{"formula": "Ni₂RuIr", "sg": "Cm, #8", "xc": "r²SCAN", "mean Bader basin volume (Ni) [Å³]": 10.2, "mean Bader basin volume (Ru) [Å³]": 13.4, "mean Bader basin volume (Ir) [Å³]": 15.3}
{"formula": "PbMnBr₆", "sg": "P-31m, #162", "xc": "r²SCAN+U+rVV10", "mean Bader basin volume (Pb) [Å³]": 27.3, "mean Bader basin volume (Mn) [Å³]": 9.9, "mean Bader basin volume (Br) [Å³]": 35.5}
{"formula": "Li₂PaSn₃Se₆", "sg": "C2/m, #12", "xc": "r²SCAN+rVV10", "mean Bader basin volume (Li) [Å³]": 4.3, "mean Bader basin volume (Pa) [Å³]": 21.5, "mean Bader basin volume (Sn) [Å³]": 23.3, "mean Bader basin volume (Se) [Å³]": 34.4}
{"formula": "Y₃SiTe₂", "sg": "C2/c, #15", "xc": "r²SCAN+rVV10", "mean Bader basin volume (Y) [Å³]": 16.7, "mean Bader basin volume (Si) [Å³]": 36.4, "mean Bader basin volume (Te) [Å³]": 39.9}
{"formula": "MoFe₂Ni₉", "sg": "P4/mmm, #123", "xc": "r²SCAN", "mean Bader basin volume (Mo) [Å³]": 12.7, "mean Bader basin volume (Fe) [Å³]": 10.2, "mean Bader basin volume (Ni) [Å³]": 11.1}
{"formula": "Cs₂KSbCl₆", "sg": "P2₁/c, #14", "xc": "r²SCAN+rVV10", "mean Bader basin volume (Cs) [Å³]": 40.3, "mean Bader basin volume (K) [Å³]": 19.9, "mean Bader basin volume (Sb) [Å³]": 18.2, "mean Bader basin volume (Cl) [Å³]": 36.2}
{"formula": "Ba₂CdUS₅", "sg": "Cmc2₁, #36", "xc": "r²SCAN+rVV10", "mean Bader basin volume (Ba) [Å³]": 26.2, "mean Bader basin volume (Cd) [Å³]": 19.4, "mean Bader basin volume (U) [Å³]": 19.9, "mean Bader basin volume (S) [Å³]": 29.7}
{"formula": "CsCoMnCl₆", "sg": "C2, #5", "xc": "r²SCAN+U+rVV10", "mean Bader basin volume (Cs) [Å³]": 38.6, "mean Bader basin volume (Co) [Å³]": 10.5, "mean Bader basin volume (Mn) [Å³]": 9.5, "mean Bader basin volume (Cl) [Å³]": 30.0}
{"formula": "C₆H₄BrNO", "sg": "P2₁/c, #14", "xc": "r²SCAN+rVV10", "mean Bader basin volume (C) [Å³]": 9.7, "mean Bader basin volume (H) [Å³]": 5.9, "mean Bader basin volume (O) [Å³]": 17.5, "mean Bader basin volume (N) [Å³]": 14.6, "mean Bader basin volume (Br) [Å³]": 36.1}
{"formula": "ScNiAs₂", "sg": "P4/nmm, #129", "xc": "r²SCAN", "mean Bader basin volume (Sc) [Å³]": 11.0, "mean Bader basin volume (Ni) [Å³]": 12.1, "mean Bader basin volume (As) [Å³]": 21.2}
{"formula": "V₂WRh₉", "sg": "R-3m, #166", "xc": "r²SCAN", "mean Bader basin volume (V) [Å³]": 9.2, "mean Bader basin volume (W) [Å³]": 12.9, "mean Bader basin volume (Rh) [Å³]": 14.7}
{"formula": "Ti₃TaGe₂C₂", "sg": "P3m1, #156", "xc": "r²SCAN", "mean Bader basin volume (Ti) [Å³]": 9.3, "mean Bader basin volume (Ta) [Å³]": 13.1, "mean Bader basin volume (Ge) [Å³]": 20.8, "mean Bader basin volume (C) [Å³]": 12.6}
{"formula": "V4ZnGaC2", "sg": "P-6m2", "xc": "r²SCAN", "mean Bader basin volume (V) [Å³]": 9.6, "mean Bader basin volume (Zn) [Å³]": 17.3, "mean Bader basin volume (Ga) [Å³]": 17.9, "mean Bader basin volume (C) [Å³]": 10.5}
{"formula": "Ba₂Ag₃Zn₂", "sg": "Cmcm, #63", "xc": "r²SCAN", "mean Bader basin volume (Ba) [Å³]": 28.2, "mean Bader basin volume (Ag) [Å³]": 28.9, "mean Bader basin volume (Zn) [Å³]": 21.5}
{"formula": "SiSeS", "sg": "Ima2, #46", "xc": "r²SCAN+rVV10", "mean Bader basin volume (Si) [Å³]": 6.9, "mean Bader basin volume (Se) [Å³]": 37.6, "mean Bader basin volume (S) [Å³]": 34.8}
{"formula": "Na₂SeF₆", "sg": "P-31m, #162", "xc": "r²SCAN", "mean Bader basin volume (Na) [Å³]": 8.1, "mean Bader basin volume (Se) [Å³]": 9.5, "mean Bader basin volume (F) [Å³]": 15.6}
{"formula": "SrAg10Ga2", "sg": "Fmmm", "xc": "r²SCAN", "mean Bader basin volume (Sr) [Å³]": 19.0, "mean Bader basin volume (Ag) [Å³]": 19.3, "mean Bader basin volume (Ga) [Å³]": 16.2}
{"formula": "Li4Mo5O17", "sg": "P-1", "xc": "r²SCAN", "mean Bader basin volume (Li) [Å³]": 3.3, "mean Bader basin volume (Mo) [Å³]": 9.1, "mean Bader basin volume (O) [Å³]": 14.8}
{"formula": "SrIr", "sg": "P6₃/mmc, #194", "xc": "r²SCAN", "mean Bader basin volume (Sr) [Å³]": 20.6, "mean Bader basin volume (Ir) [Å³]": 34.3}
{"formula": "Ba2MnIr3O12", "sg": "R-3m", "xc": "r²SCAN", "mean Bader basin volume (Ba) [Å³]": 26.7, "mean Bader basin volume (Mn) [Å³]": 6.4, "mean Bader basin volume (Ir) [Å³]": 11.1, "mean Bader basin volume (O) [Å³]": 12.5}
{"formula": "Ca4Pd4Ga3", "sg": "C2/c", "xc": "r²SCAN", "mean Bader basin volume (Ca) [Å³]": 14.3, "mean Bader basin volume (Pd) [Å³]": 27.1, "mean Bader basin volume (Ga) [Å³]": 21.4}
{"formula": "Y₄Ag₃Sn", "sg": "I4/mmm, #139", "xc": "r²SCAN", "mean Bader basin volume (Y) [Å³]": 17.3, "mean Bader basin volume (Ag) [Å³]": 30.3, "mean Bader basin volume (Sn) [Å³]": 37.0}
{"formula": "MgZr6In", "sg": "P4/mmm", "xc": "r²SCAN", "mean Bader basin volume (Mg) [Å³]": 6.7, "mean Bader basin volume (Zr) [Å³]": 24.0, "mean Bader basin volume (In) [Å³]": 28.7}
{"formula": "LaScTaIr₂", "sg": "I-4m2, #119", "xc": "r²SCAN", "mean Bader basin volume (La) [Å³]": 22.5, "mean Bader basin volume (Sc) [Å³]": 10.6, "mean Bader basin volume (Ta) [Å³]": 17.2, "mean Bader basin volume (Ir) [Å³]": 28.5}
{"formula": "TlBiGeS₃", "sg": "P2₁/m, #11", "xc": "r²SCAN+rVV10", "mean Bader basin volume (Tl) [Å³]": 30.2, "mean Bader basin volume (Bi) [Å³]": 21.3, "mean Bader basin volume (Ge) [Å³]": 17.4, "mean Bader basin volume (S) [Å³]": 29.0}
{"formula": "CdIn5Ga4", "sg": "P4/mmm", "xc": "r²SCAN", "mean Bader basin volume (Cd) [Å³]": 23.2, "mean Bader basin volume (In) [Å³]": 23.6, "mean Bader basin volume (Ga) [Å³]": 21.0}
{"formula": "YAu2Si", "sg": "Pnma", "xc": "r²SCAN", "mean Bader basin volume (Y) [Å³]": 14.7, "mean Bader basin volume (Au) [Å³]": 23.0, "mean Bader basin volume (Si) [Å³]": 15.3}
{"formula": "K₂Co(NO₂)₂Cl₂", "sg": "P-1, #2", "xc": "r²SCAN+U", "mean Bader basin volume (K) [Å³]": 20.5, "mean Bader basin volume (Co) [Å³]": 9.9, "mean Bader basin volume (N) [Å³]": 8.8, "mean Bader basin volume (Cl) [Å³]": 32.5, "mean Bader basin volume (O) [Å³]": 15.3}
{"formula": "Ba₂RhBi₆", "sg": "P-3m1, #164", "xc": "r²SCAN+rVV10", "mean Bader basin volume (Ba) [Å³]": 27.9, "mean Bader basin volume (Rh) [Å³]": 21.0, "mean Bader basin volume (Bi) [Å³]": 34.3}
{"formula": "Sr2CaAg3", "sg": "P-3m1", "xc": "r²SCAN", "mean Bader basin volume (Sr) [Å³]": 20.9, "mean Bader basin volume (Ca) [Å³]": 16.3, "mean Bader basin volume (Ag) [Å³]": 37.0}
{"formula": "KTa(AsO₄)₂", "sg": "C2/m, #12", "xc": "r²SCAN", "mean Bader basin volume (K) [Å³]": 21.0, "mean Bader basin volume (Ta) [Å³]": 8.9, "mean Bader basin volume (As) [Å³]": 8.2, "mean Bader basin volume (O) [Å³]": 17.1}
{"formula": "BaMn₂FeSi₂O₉", "sg": "C2, #5", "xc": "r²SCAN+U", "mean Bader basin volume (Ba) [Å³]": 23.2, "mean Bader basin volume (Mn) [Å³]": 9.7, "mean Bader basin volume (Fe) [Å³]": 8.8, "mean Bader basin volume (Si) [Å³]": 2.8, "mean Bader basin volume (O) [Å³]": 14.7}